Simulation summary

K2H in P-3m1; DFT (r2SCAN); magnetization M: 0.00 μB/atom
MnCo5Ga2 in I4/mmm, (100) surface, 8.0 Å film; DFT (PBEsol); magnetization M: 1.16 μB/atom
Al5Pt2Co2Rh in P4/mmm; HISS; magnetization M: 0.27 μB/atom
Co2IrBi in Pmmn; r²SCAN+rVV10; magnetization M: 1.05 μB/atom
OsRa2O4 in I4/mmm; DFT (r2SCAN); magnetization M: 0.00 μB/atom
InFe8Ta3 in P3m1; DFT (r2SCAN); magnetization M: 1.35 μB/atom
Au2ThBr4Cl2 in P42/mnm; r²SCAN+rVV10; magnetization M: 0.00 μB/atom
CoWZrSi2 in I-4m2, ε_biax = -1.5% in the (110) plane; DFT (r2SCAN); magnetization M: 0.41 μB/atom
GaPtLi4O6 in C2; DFT (r2SCAN); magnetization M: 0.08 μB/atom
KCuMnS2 in Cmme; DFT (r2SCAN); magnetization M: 0.00 μB/atom
MnLiHP2O7 in P-1; r²SCAN+U; magnetization M: 0.00 μB/atom
CoNi in P-6m2; DFT (r2SCAN); magnetization M: 1.28 μB/atom; vs experimental value: CoNi (Fm-3m): saturation moment per atom = 1.2 μB (extrapolated to 0 K and infinite field, magnetic induction)